Simulation summary

Crystal & Space group & Functional & Onset of direct absorption at 1 per μm [eV] & Calculated onset above band gap [eV] & Onset of direct absorption at 10 per μm [eV] & Direct absorption at 589 nm [per μm] & Efficiency of an ideal solar cell 0.5 μm thick by direct absorption [%] \\
\hline
Rb3Ce3ThSe8 & R-3m & r2SCAN+rVV10 shifted to the HSE06 gap & 3.14 & 0.12 & 4.97 & 0.00 & 2.4 \\
TlWAsO6 & Ima2 & r2SCAN shifted to the HSE06 gap & 4.07 & 0.39 & 4.28 & 0.00 & 0.0 \\